At the SevenNet-0 (machine-learned potential) level, Ca2Cd2SbAsI2 (space group Fmm2, orthorhombic) shows a unit cell volume (32 atoms) of 1320 Å³ and a volume per atom of 41.24 Å³. At the r2SCAN level, BaZn(CO3)F2 (space group P6_3/m, hexagonal) shows a unit cell volume (16 atoms) of 200.2 Å³. At the HSE06 level, AcZnAsO (space group P4/nmm, tetragonal) shows a unit cell volume of 163.3 Å³ and a number of formula units Z of 2. At the r2SCAN level, Hf2Zr6B5AsN4 (space group P63/mmc) shows a unit cell volume (Z = 2) of 447.1 Å³. At the r2SCAN+U level, Zn2NiO4 (space group Imma) shows a unit cell volume of 283.4 Å³ and a number of atoms in the cell of 28. At the LDA level, Al4SeS3Cl4 (space group P3m1) shows a unit cell volume (12 atoms) of 271.2 Å³. According to HSE06, Rb2Li2Zn2TeS3 (space group C2) has a unit cell volume of 485.6 Å³, a number of formula units Z of 2 and a volume per atom of 24.28 Å³. According to PBEsol, Ga2NAs (space group Pmn2_1, orthorhombic) has a unit cell volume (8 atoms) of 129.5 Å³ and a volume per atom of 16.19 Å³.